First-principles data

Crystal & Symmetry & Method & Result \\
\hline
rock-salt BaPo & - & DFT (r2SCAN) & unit-cell volume 374.1 Å³; number of atoms in the cell 8 \\
R8 Si & No. 148 & GFN1-xTB (tight binding) & unit-cell volume (hexagonal axes) 477.2 Å³; number of atoms in the cell 24 \\
Nb$_{5}$WGa$_{2}$ & No. 115 & DFT-PBEsol & conventional cell volume 131.6 Å³; number of atoms in the cell 8 \\
karrooite (MgTi2O5) & Cmcm & DFT-PBEsol & unit cell volume (32 atoms) 361.9 Å³; volume per atom 11.31 Å³ \\
Cu2CdGeTe3S & Cm & DFT (r2SCAN) & unit cell volume 419.5 Å³; number of atoms in the cell 16 \\
YbAg$_{2}$ & No. 139 & DFT (r2SCAN) & unit-cell volume (6 atoms) 127.6 Å³; volume per atom 21.26 Å³ \\
Ti$_{3}$Zn$_{6}$Si$_{2}$Ge & No. 12 & DFT (r2SCAN) & cell volume V (24 atoms) 341.5 Å³; volume per atom 14.23 Å³ \\
TiVO4 & Pnc2 & DFT (r2SCAN) & conventional cell volume 119.5 Å³; number of formula units Z 2; volume per atom 9.958 Å³ \\
ThFe$_{2}$P$_{2}$ & No. 139 & DFT-PBE & cell volume (10 atoms) 152.8 Å³; volume per atom 15.28 Å³ \\
LaPt2Zn2 & Fmmm & r²SCAN+D3(BJ) & volume of the conventional unit cell (Z = 4) 382.0 Å³ \\
Ba$_{3}$Rh$_{4}$Sn$_{4}$ & No. 217 & DFT (r2SCAN) & unit cell volume 563.9 Å³; number of atoms in the cell 22 \\
SrAg$_{4}$SbBi & No. 160 & SevenNet-0 (machine-learned potential) & volume of the conventional unit cell (hexagonal axes, 21 atoms) 520.1 Å³ \\